DFT results

According to r²SCAN, Ge2MoN4 (Imma, No. 74) has a largest atomic moment of 0.73 μB, a magnetisation of 0.00 T, a size of the spin polarisation at Fermi level of 0.00 % and a lead of parallel spins over the best other order of -51 meV per magnetic atom.
At the r²SCAN+U level, Ni4Al2Ti9O25 (P21/m, No. 11) shows a largest atomic moment of 1.67 μB, a magnetisation of 0.00 T and a lead of parallel spins over the best other order of -2 meV per magnetic atom.